According to HSE06, BaCa$_{2}$Sn$_{2}$O$_{7}$ [Cmc2$_{1}$] has a calculated minimum direct energy gap of 3.82 eV.
At the r²SCAN level, YPdZnGa$_{2}$ [I-4m2] shows an electric field gradient (EFG) V$_{zz}$ at yttrium nuclei of 1.95 ×10²¹ V/m², a quadrupole asymmetry parameter for yttrium of 0.00, an electric field gradient (EFG) V$_{zz}$ at palladium nuclei of -1.63 ×10²¹ V/m², a quadrupole asymmetry parameter for palladium of 0.00, a Pd NQCC (absolute value) of 26.0 MHz and a highest ν$_{NQR}$(Pd) of 7.79 MHz.
At the HSE06+SOC level, electrons in the conduction band of indium(II) sulfide [Pnnm] shows a Seebeck coefficient at 300 K and a carrier concentration of 1e+18 cm⁻³ of -435 μV/K, a Seebeck coefficient at 300 K and a carrier concentration of 1e+19 cm⁻³ of -242 μV/K and a Seebeck coefficient at 300 K and a carrier concentration of 1e+20 cm⁻³ of -88 μV/K.
At the r²SCAN level, Ta$_{69}$Ti$_{21}$Zr$_{10}$ metallic glass (remark: a learned potential made the glass; some cells are partly ordered) shows a mass per unit volume of 12.8 g/cm³.
According to rVV10, Zr$_{4}$S$_{3}$SeTe$_{4}$ [P3m1] has a lowest optical phonon frequency at Γ (imaginary shown as negative) of 12.66 cm^-1.
According to r²SCAN, Ni$_{4}$Rh$_{4}$Pt [I4/mmm] has a Drude plasma frequency of 5.10 eV, a r.m.s. Fermi speed of 4.07 ×10⁵ m/s, a product of electrical resistivity ρ and carrier mean free path λ of 9.26 ×10⁻¹⁶ Ω m², a minimum unscreened plasma frequency of 5.01 eV, a largest principal plasma frequency of 5.27 eV and a resistivity–mean free path product along the best axis of 8.02 ×10⁻¹⁶ Ω m².
According to PET-OMAD-S+D3(BJ) (machine-learned potential), bismuthinite (Bi2S3) [Pnma] (-1.5% biaxial strain in the (100) plane) has an energy relative to the unstrained structure of 3.353 meV per atom and an average in-plane stress (σ$_{xx}$ + σ$_{yy}$)/2 (tensile > 0) of -1.596 GPa.
According to r²SCAN, Mg3Au8 [C2/m] has an absorption cross section per unit volume of a small sphere in water from 400 to 700 nm of 24 μm²/μm³ and an absorption cross section per unit volume of a small sphere in water from 700 to 1350 nm of 2.5 μm²/μm³.
According to PBEsol, VTi$_{3}$Si$_{2}$Ge$_{2}$ [Pm] (constrained to the ZrTi$_{3}$Si$_{2}$Ge$_{2}$ lattice) has a DOS within ~0.2 eV of E$_{F}$ of 0.668 states/eV per atom.
At the AM05 level, Y4SnTe4 [C2/m] (+0.75% biaxial strain in the (100) plane) shows a DOS within ~0.2 eV of E$_{F}$ of 0.117 states/eV per atom.
At the r²SCAN level, Ca$_{2}$AuZn$_{4}$Ge$_{3}$ [P-4m2] shows a germanium 4p occupation number per atom of 4.0 and a DOS-weighted average of E − E$_{F}$ over occupied Ge 4p states of -3.01 eV.
At the r²SCAN with HSE06 band edges level, interstitial Ta in BaTa2O6 [P-31m] shows a (4+/5+) level relative to the valence band maximum of 3.29 eV, a (4+/5+) level's depth below the conduction band minimum of 2.65 eV, a (3+/4+) level relative to the valence band maximum of 3.45 eV, a (3+/4+) level's depth below the conduction band minimum of 2.48 eV, a (2+/3+) level relative to the valence band maximum of 3.90 eV and a (2+/3+) level's depth below the conduction band minimum of 2.03 eV.
According to PBEsol, on the structure from r²SCAN+U, Ca$_{4}$MnO$_{5}$ [I4/m] has an ε$_{∞}$ (PBEsol) of 4.36.
According to HSE06, Cu at the Hf position in m-hafnium(IV) oxide has a (+/2+) level relative to the valence band maximum of 0.50 eV, a (+/2+) level's depth below the conduction band minimum of 5.21 eV, a (−/+) level relative to the valence band maximum of 0.95 eV and a (−/+) level's depth below the conduction band minimum of 4.76 eV.
According to r²SCAN, Mg$_{3}$MnAu$_{4}$ [P4/mmm] has an optical dielectric constant (real part, 633 nm) of -22 and an ε$_{2}$ at 633 nm of 13.
According to DD-r²SCANH, In$_{5}$GaAl$_{2}$O$_{12}$ [P1] has a calculated energy band gap of 4.62 eV.
According to r²SCAN, Sr$_{2}$CaSn$_{5}$ [Cmcm] has a bulk modulus K of 37 GPa.
At the HSE06 level, Cd at the In position complexed with the P vacancy in zinc-blende indium monophosphide shows a metastable (+/2+) level relative to the valence band maximum of 0.74 eV, a metastable (+/2+) level's depth below the conduction band minimum of 0.61 eV, a metastable (0/+) level relative to the valence band maximum of 0.31 eV and a metastable (0/+) level's depth below the conduction band minimum of 1.05 eV.
At the r²SCAN level, Ti$_{3}$AgC [Pm-3m] shows a mean Bader basin volume V$_{Bader}$ of Ti of 10.7 Å3, a mean Bader basin volume V$_{Bader}$ of Ag of 27.3 Å3 and a mean Bader basin volume V$_{Bader}$ of C of 13.9 Å3.
At the r²SCAN level, Sb4Ta2O11 [P-1] (remark: doubtful) shows an electron band mass of 1.12 mₑ.
At the PBEsol level, K$_{2}$PbSe$_{2}$ [P-3m1] shows a lowest optical phonon frequency at Γ (imaginary shown as negative) of 19.61 cm^-1, a mean electronic dielectric constant ε$_{∞}$ of 7.149 and a direction-averaged n(0) of 2.674.
At the r²SCAN+rVV10 level, KCaScCl$_{6}$ [P-31c] shows a potassium 3p occupation number per atom of 6.0, a centre of gravity of the occupied K 3p states with respect to the top of the valence band of -10.77 eV, a scandium 3d occupation number per atom of 1.5, a chlorine 3p occupation number per atom of 5.6 and a centre of gravity of the occupied Cl 3p states with respect to the top of the valence band of -1.05 eV.
At the r²SCAN level, the (11-24) face of HfTaB$_{4}$ [P6/mmm] shows a specific surface energy of 2.40 J m⁻².
At the r²SCAN+SOC level, p-type carriers in chalcopyrite BeSnAs$_{2}$ (remark: The undoped crystal's own electrons and holes change the coefficient by 10 μV/K or more up to 10¹⁸ per cm³ at 900 K, and the second set's often at heavier doping and lower temperature too. Those values hang on the gap, and on giving electrons and holes the same relaxation time. r2SCAN usually makes a gap too narrow. HSE06 gives these bands a gap of 1.22 eV) shows a Seebeck coefficient at 900 K and a carrier concentration of 1e+18 cm⁻³ of 520 μV/K, a Seebeck coefficient at 900 K and a carrier concentration of 1e+19 cm⁻³ of 412 μV/K, a Seebeck coefficient at 900 K and a carrier concentration of 1e+20 cm⁻³ of 231 μV/K and a Seebeck coefficient at 900 K and a carrier concentration of 1e+21 cm⁻³ of 99 μV/K.